{"formula": "orthorhombic Ga₂AlP₂As", "sg": "Imm2", "xc": "r²SCAN", "conventional cell volume [Å³]": 253.3, "number of formula units Z": 2}
{"formula": "orthorhombic HfSiO₄", "sg": "Cmmm", "xc": "PBEsol", "cell volume [Å³]": 121.7, "number of atoms in the cell": 12, "volume per atom [Å³]": 10.14}
{"formula": "tetragonal Ce₄ThN₅", "sg": "I4/m", "xc": "r²SCAN", "volume of the unit cell [Å³]": 334.0, "number of formula units Z": 2}
{"formula": "orthorhombic Hf₄IrZn₃", "sg": "Pmmm", "xc": "PBEsol", "unit cell volume (8 atoms) [Å³]": 137.9}
{"formula": "rhombohedral AgAsO₃", "sg": "R3̄", "xc": "r²SCAN", "cell volume (hexagonal axes) [Å³]": 357.6, "number of atoms in the cell": 30, "volume per atom [Å³]": 11.92}
{"formula": "tetragonal SnMgO₂", "sg": "P4/nmm", "xc": "MACE-MPA-0+D3(BJ) (machine-learned potential)", "unit cell volume (8 atoms) [Å³]": 107.8, "volume per atom [Å³]": 13.48}
{"formula": "orthorhombic CSi₁₁", "sg": "Pmm2", "xc": "r²SCAN", "conventional cell volume [Å³]": 218.7, "number of atoms in the cell": 12}
{"formula": "trigonal Ti₂SSe₃", "sg": "P3m1", "xc": "PBE+D3(BJ)", "unit cell volume [Å³]": 122.5, "number of formula units Z": 1}
{"formula": "tetragonal RbKZrCl₆", "sg": "I4̄", "xc": "MACE-MPA-0+D3(BJ) (machine-learned potential)", "unit cell volume (18 atoms) [Å³]": 525.2}
{"formula": "monoclinic SbSeCl", "sg": "C2", "xc": "rVV10", "volume of the unit cell [Å³]": 705.2, "number of atoms in the cell": 24}
{"formula": "InGa2As2Sb", "sg": "P3m1", "xc": "PBE", "volume of the unit cell (6 atoms) [Å³]": 167.2}
{"formula": "LiTl11Pa4F32", "sg": "Cm", "xc": "PBE0", "unit-cell volume (Z = 2) [Å³]": 1884, "volume per atom [Å³]": 19.62}
{"formula": "monoclinic Bi₂Sb₃As₃O₁₂", "sg": "Pc", "xc": "r²SCAN", "unit cell volume [Å³]": 673.2, "number of atoms in the cell": 40}
{"formula": "orthorhombic CClF₃", "sg": "Cmc2₁", "xc": "HSE06+D3", "volume of the conventional unit cell [Å³]": 352.8, "number of formula units Z": 4, "volume per atom [Å³]": 17.64}
{"formula": "trigonal ScZr₂HgB₅", "sg": "P3̄m1", "xc": "r²SCAN", "cell volume (Z = 2) [Å³]": 218.3, "volume per atom [Å³]": 12.13}
{"formula": "monoclinic RbSeO₂Cl", "sg": "P2₁/m", "xc": "r²SCAN", "unit cell volume [Å³]": 241.5, "number of formula units Z": 2}
{"formula": "tetragonal Rb₂NbOF₅", "sg": "I4mm", "xc": "r²SCAN", "unit-cell volume [Å³]": 337.7, "number of formula units Z": 2, "volume per atom [Å³]": 18.76}
{"formula": "CaTeF6", "sg": "C2/m", "xc": "SevenNet-l3i5 (machine-learned potential)", "volume of the unit cell [Å³]": 317.8, "number of atoms in the cell": 16}
{"formula": "tetragonal WC", "sg": "P4/nmm", "xc": "PBEsol", "unit cell volume (Z = 2) [Å³]": 41.07, "volume per atom [Å³]": 10.27}
{"formula": "monoclinic Sb₄SSe₃I₄", "sg": "Pm", "xc": "PET-MAD-S 1.6+D3(BJ) (machine-learned potential)", "unit cell volume (12 atoms) [Å³]": 377.7}
{"formula": "monoclinic Ta₂NbVO₁₀", "sg": "Cm", "xc": "PET-OMat-S (machine-learned potential)", "unit-cell volume (28 atoms) [Å³]": 382.1}
{"formula": "C8H12Br4CuN6", "sg": "P21/c", "xc": "r2SCAN+rVV10", "unit-cell volume [Å³]": 712.4, "number of atoms in the cell": 62, "volume per atom [Å³]": 11.49}
{"formula": "Co4GeSi3", "sg": "P21", "xc": "PBEsol", "unit cell volume [Å³]": 186.6, "number of formula units Z": 2}
{"formula": "ThCr2Si2-type SrCo₂Si₂", "xc": "HSE06", "conventional cell volume [Å³]": 162.8, "number of formula units Z": 2}